{"compound": "BiGaTeO₆", "space_group": "P3̄1c", "method": "r2SCAN", "volume of the unit cell (18 atoms) [Å³]": 231.3}
{"compound": "Pt₈Ag", "space_group": "I4/mmm", "method": "PBEsol", "volume of the unit cell [Å³]": 276.0, "number of formula units Z": 2, "volume per atom [Å³]": 15.33}
{"compound": "CaCrMnC₂", "space_group": "I4̄m2", "method": "r2SCAN", "volume of the unit cell (10 atoms) [Å³]": 129.7}
{"compound": "Ge2NbO6", "space_group": "P21/c", "method": "r2SCAN", "volume of the unit cell (Z = 4) [Å³]": 364.0}
{"compound": "Y₂In₂AlN₅", "space_group": "R3̄m", "method": "AM05", "volume of the unit cell (hexagonal axes) [Å³]": 371.6, "number of formula units Z": 3}
{"compound": "LaGeSe₃", "space_group": "P2₁/c", "method": "r2SCAN+rVV10", "volume of the unit cell (20 atoms) [Å³]": 500.2, "volume per atom [Å³]": 25.01}
{"compound": "zinc blende cadmium selenide", "space_group": "F4̄3m", "method": "B3PW91", "volume of the unit cell (8 atoms) [Å³]": 233.8}
{"compound": "ordered Ba₀.₅Ca₀.₅PbSn", "space_group": "R3̄m", "method": "r2SCAN", "volume of the unit cell (hexagonal axes) [Å³]": 634.3, "number of atoms in the cell": 18}
{"compound": "BaGe2", "space_group": "P6/mmm", "method": "r2SCAN", "volume of the unit cell (3 atoms) [Å³]": 85.03}
{"compound": "TaNbO₅", "space_group": "Cmcm", "method": "MACE-MPA-0 (machine-learned potential)", "volume of the unit cell (28 atoms) [Å³]": 540.5}
{"compound": "4H-CdI2", "space_group": "P63mc", "method": "PET-OMat-S+D3(BJ) (machine-learned potential)", "volume of the unit cell (Z = 2) [Å³]": 214.4}
{"compound": "MnZr₃O", "space_group": "Cmcm", "method": "r2SCAN", "volume of the unit cell [Å³]": 323.0, "number of formula units Z": 4}